Calculated properties

| Compound | Symmetry | Case | Functional | Remark | γ [mJ/(mol K²)] |
|---|---|---|---|---|---|
| Zr4Ir4FeCoNi2Al4 | I-42m | +4.5% biaxial strain in the (001) plane | PBEsol+DMFT | - | 50.00 |
| Ti3Sn | Pm-3n | - | PBEsol+DMFT | - | 21.112 |
| FeIr3 | I4/mmm | - | PBEsol+DMFT | - | 25.556 |
| CuAgBr2Cl2 | C2 | - | PBEsol+DMFT | not the ground state | 6.228 |
| Co4Al3Ge | P4/mmm | - | PBEsol+DMFT | - | 22.312 |
| vanadium sesquioxide (V2O3) | C2/m | - | PBEsol+DMFT | - | 52.10 |
| VFe2Cu | I-4m2 | - | PBEsol+DMFT | - | 83.28 |
| NiPS | P2_1/c | (100) slab, 11.0 Å film | PBEsol+DMFT | - | 6.978 |
| PtNiGeSi | Pmm2 | at 7.5 GPa | PBEsol+DMFT | - | 2.436 |
| TiNb2Mo3 | Cmmm | -0.75% biaxial strain in the (010) plane | PBEsol+DMFT | - | 16.044 |
| Mg2RuAl | P6_3/mmc | - | PBEsol+DMFT | - | 3.964 |
| Co2Ni | I4/mmm | (100) surface, 6.1 Å film | PBEsol+DMFT | - | 88.71 |
| Lu2Pd2Ge | Immm | - | PBEsol+DMFT | - | 5.955 |
| Pt4Pd4Ga | I4/mmm | on the lattice of Pt4Ni4Ga | PBEsol+DMFT | - | 20.556 |
| tetracobalt nitride (Co4N) | Pm-3m | -3% biaxial strain in the (111) plane | PBEsol+DMFT | - | 114.40 |
| LuNbAl4 | F-43m | - | PBEsol+DMFT | - | 1.182 |
| Zr2MnZn | P4/mmm | at 7.5 GPa | PBEsol+DMFT | - | 9.956 |
| ZrVSb | I4/mmm | - | PBEsol+DMFT | - | 5.130 |
| PdNi2InSb | P3m1 | - | PBEsol+DMFT | - | 8.165 |
| VAgGa2 | P4/mmm | - | PBEsol+DMFT | - | 5.004 |
| TaCo2 | Fd-3m | +1.5% biaxial strain in the (001) plane, other dimensions held | PBEsol+DMFT | - | 18.705 |
| ordered Co2Ge0.5Si0.5 | P4/mmm | on the lattice of Pt4GeSi | PBEsol+DMFT | - | 34.44 |
| TiNbNi2Si4 | P4mm | - | PBEsol+DMFT | - | 20.928 |
| Mn6N | P-31m | -1.6% biaxial strain in the (0001) plane | PBEsol+DMFT | - | 27.489 |
| LiMoPO | Pmma | - | PBEsol+DMFT | - | 12.132 |
| ZrTaNb2Ge2 | P4mm | - | PBEsol+DMFT | - | 6.750 |
| Ni2Ir4GaAl | P4/mmm | - | PBEsol+DMFT | - | 31.128 |
| MoIrRh3Ni3 | P-4m2 | - | PBEsol+DMFT | - | 44.768 |
| Ti3Co2Ga3 | P-62m | - | PBEsol+DMFT | - | 11.336 |
| TiGaAl | P-6m2 | - | PBEsol+DMFT | - | 7.833 |
| CrB-type YCo | Cmcm | - | PBEsol+DMFT | - | 6.486 |
| Fe2PdPtTe8 | C2/m | - | PBEsol+DMFT | - | 46.26 |